BeCN2 in I-4m2, T = 300 K by r²SCAN → third-order force as a percentage of the second-order force for classical thermal displacements 14, % of heat-carrying phonon scattering from 4ph processes 15, wave-like tunneling share of κL in percent 1
CuMg14AlO16 in Pmmm, T = 600 K by r²SCAN → third-order force as a percentage of the second-order force for classical thermal displacements 19, % of heat-carrying phonon scattering from 4ph processes 17
SrPbGeO4 in P212121, at 300 K by r²SCAN → third-order force as a percentage of the second-order force for classical thermal displacements 17, % of heat-carrying phonon scattering from 4ph processes 12, wave-like tunneling share of κL in percent 19
Ba2Mn2Sb2O in P63/mmc, T = 300 K by r²SCAN+rVV10 → third-order force as a percentage of the second-order force for classical thermal displacements 20, % of heat-carrying phonon scattering from 4ph processes 9, wave-like tunneling share of κL in percent 2
Ca3Si2O7 in Ima2, T = 600 K by r²SCAN → third-order force as a percentage of the second-order force for classical thermal displacements 20, % of heat-carrying phonon scattering from 4ph processes 13, wave-like tunneling share of κL in percent 48
LiBa2ReN4 in P21/m, T = 600 K by r²SCAN → third-order force as a percentage of the second-order force for classical thermal displacements 21, % of heat-carrying phonon scattering from 4ph processes 17, wave-like tunneling share of κL in percent 16
Y3O4Cl in Cmcm, T = 600 K by r²SCAN → third-order force as a percentage of the second-order force for classical thermal displacements 20, % of heat-carrying phonon scattering from 4ph processes 20, wave-like tunneling share of κL in percent 20
M'-LuTaO4 in P2/c, T = 300 K by r²SCAN → third-order force as a percentage of the second-order force for classical thermal displacements 14, % of heat-carrying phonon scattering from 4ph processes 8, wave-like tunneling share of κL in percent 7